Computed values

When Nb4GeC3 in P-43m is calculated with DFT-LDA, the lowest optical-branch frequency at the BZ center (negative for an imaginary mode) is 114.2 cm^-1.
When zinc-site indium (In<sub>Zn</sub>) in Cd<sub>2</sub>ZnS<sub>2</sub>Se in P3m1 (1/4 substitution) is calculated with GGA-PBEsol, the calculated maximum bandgap in the neighbourhood of the Fermi energy is 0.346 eV and the calculated energy gap between occupied and unoccupied states is 0.000 eV.
We ran r²SCAN on Er2TiIr2Si3 in Cmcm (remark: 4f moments left out; the magnetic order is undecided) and found that its max. atomic moment is 0.08 μ_B, its magnetisation μ<sub>0M</sub> is 0.01 T, its modulus of the electron spin polarization P(E<sub>F</sub>) is 7 % and its energy advantage of parallel spin alignment over the best alternative arrangement is 0.3 meV per magnetic atom.
When low-temperature LaIr<sub>2</sub>Si<sub>2</sub> is calculated with GGA-PBEsol, the basal-plane ρ<sub>e</sub>-ph at 300 K is 34.00 micro-ohm cm, the phonon resistivity ρ<sub>ph</sub> parallel to c at T = 300 K is 13.15 micro-ohm cm, the λ<sub>ep</sub> is 0.365 and the electron mean free path (EMFP) at 300 K is 8.871 nm.
When Cs<sub>2</sub>Pt<sub>3</sub>S<sub>4</sub> in Fmmm is calculated with HSE, the calculated lowest direct bandgap is 2.81 eV.
We ran r²SCAN on SrGe<sub>2</sub> in P6/mmm and found that its basal-plane resistivity scaling figure of merit (ρ<sub>0λ</sub>) is 11.97 10⁻¹⁶ Ω m² and its c-axis resistivity–mean free path product is 30.07 10⁻¹⁶ Ω m².
When La<sub>3</sub>MgN in Pm-3m is calculated with r²SCAN, the mass density is 5.43 g/cc, the energy above the lowest-energy combination of other phases is -37 meV/atom, the energy of cohesion is 4.37 eV per atom and the total DOS at the Fermi energy is 0.86 per eV per atom.
When KNaI2 in P4/mmm is calculated with r²SCAN (remark: doubtful: it includes the strain energy of another functional's geometry), the E<sub>mix</sub> (ref. NaI and KI, both Fm-3m) is 33.84 meV/atom.